SnPt9Mn2 in P4/mmm, #123, vanadium-on-Mn substitution, 1 in 4 by PBEsol => ΔE_sub -0.87 eV
Zr3Nd4O12 in P-1, #2 by r2SCAN shifted to the HSE06 gap => refractive index n (λ → ∞) 2.01, ε∞ 4.03, index of refraction at 589 nm 2.04, Δn(λ → ∞) 0.038, birefringence value (Δn) at λ = 589 nm 0.041, Abbe no. 40
TiCdCu2S4 in I-42m, #121, -1.5% uniaxial strain along [100], other dimensions held by r2SCAN => lowest optical-branch frequency at the BZ center (negative for an imaginary mode) 59.42 cm-1
ordered Hg0.5Zn0.5Se in I-42d, #122, hole-type charge carriers by HSE06 with spin–orbit coupling => maximum power factor per unit relaxation time (PF/τ) at 300 K 6.5 ×10¹⁰ W/(m K² s), maximum power factor per unit relaxation time (PF/τ) at 600 K 24 ×10¹⁰ W/(m K² s), maximum power factor per unit relaxation time (PF/τ) at 900 K 49 ×10¹⁰ W/(m K² s)